1. tetragonal RuSi$_3$Y (I4mm, tetragonal): DFT-r2SCAN absorption of a small sphere in water (400 to 700 nm) 13 μm²/μm³, absorption of a small sphere in water (700 to 1350 nm) 4.5 μm²/μm³
2. rhombohedral Cu$_2$GaLa (R$\bar{3}$m, rhombohedral): MACE-MPA-0 (machine-learned potential) energy of formation -0.34 eV/atom
3. trigonal CaO$_2$Zn (P3$_1$21, trigonal), hole transport: HSE06 + SOC (remark: The holes are so heavy that they may hop rather than move in bands, which the calculation assumes) Seebeck coefficient at 600 K (doping 1e+18 per cm³) 862 μV/K, Seebeck coefficient at 600 K (doping 1e+19 per cm³) 664 μV/K, Seebeck coefficient at 600 K (doping 1e+20 per cm³) 466 μV/K, Seebeck coefficient at 600 K (doping 1e+21 per cm³) 268 μV/K
4. cubic AgFr$_2$I$_6$Sb (Fm$\bar{3}$m, cubic): r2SCAN+rVV10 volume 42.5 Å³/atom
5. orthorhombic Bi$_3$GaO$_6$ (Cmc2$_1$, orthorhombic), hole transport: HSE06 + SOC Seebeck coefficient at 900 K (doping 1e+18 per cm³) 839 μV/K, Seebeck coefficient at 900 K (doping 1e+19 per cm³) 640 μV/K, Seebeck coefficient at 900 K (doping 1e+20 per cm³) 442 μV/K, Seebeck coefficient at 900 K (doping 1e+21 per cm³) 248 μV/K
6. AgNi(CO3)2 (C2/c): r2SCAN+U shifted to the HSE06 gap calculated onset above band gap 0.08 eV, onset of direct absorption at 10 per μm 1.85 eV, direct absorption at 589 nm 15 per μm, efficiency of an ideal solar cell 0.5 μm thick by direct absorption 25.2 %
7. Im-3m K(111) on P63/mmc TlInS2(0001): r2SCAN+rVV10 shortest distance across 2.96 Å, interface dipole -0.90 eV
8. HgZnTe2 (Pmc21): DFT-r2SCAN lowest optical phonon at the zone centre (negative if imaginary) 20.34 cm⁻¹, mean lattice thermal conductivity at 300 K 1.423 W/(m K), mean lattice thermal conductivity at 300 K with a single isotope of each element 1.432 W/(m K)